Cd2O6ScTa (P2_1/c, #14) | r²SCAN | electron effective mass mn* (density of states) 0.38 mₑ | effective density of states for electrons at T = 300 K 5.9e+18 cm^-3 | E_CB2 − E_CB1 0.80 eV | hole effective mass mp* 5.0 mₑ | density-of-states mass md* for holes 6.5 mₑ | valence band effective density of states Nv at 300 K 4.2e+20 cm^-3